Within SCAN, AgIn5S8 in P-42m (remark: doubtful: it includes the strain energy of another functional's geometry) is found to have an enthalpy of formation of -0.66 eV/atom.
N6SiW5 in P3m1 was studied in MACE-MPA-0 (machine-learned potential), where its enthalpy of formation equals -0.29 eV/atom.
Cr2CsGaO8 in P-3m1 was studied in r2SCAN, where its enthalpy of formation equals -1.97 eV/atom.
Within r2SCAN, MoTi8V in P4/m (1 + 1 superlattice) is found to have an enthalpy of formation of 0.04 eV/atom.